First-principles data

r²SCAN+U run on CrCuCsF₆ (Imma) finished: cell volume V = 550.1 Å³, number of atoms in the cell = 36, volume per atom = 15.28 Å³
Stillinger-Weber (force field) run on ordered ZnSe₀.₅S₀.₂₅Te₀.₂₅ (I-42m) finished: cell volume V = 376.4 Å³, number of atoms in the cell = 16, volume per atom = 23.53 Å³
SevenNet-0 (machine-learned potential) run on MoWN₂ (Pmm2) finished: cell volume V = 41.65 Å³, number of formula units Z = 1
PW91 run on ordered RuNiGe₀.₅Si₁.₅ (Pm) finished: cell volume V (8 atoms) = 108.3 Å³, volume per atom = 13.54 Å³
rev-vdW-DF2 run on Pt₂SeBr₂ (I-4m2) finished: cell volume V (Z = 2) = 247.6 Å³
r2SCAN meta-GGA run on AgPt₉Pd₂ (P4/mmm) finished: cell volume V (12 atoms) = 183.7 Å³
r2SCAN meta-GGA run on SmBO₃ (C2/c) finished: cell volume V (60 atoms) = 762.0 Å³
PET-OMat-S (machine-learned potential) run on Cs2CdSnBr6 (Fm-3m) finished: cell volume V (Z = 4) = 1531 Å³, volume per atom = 38.29 Å³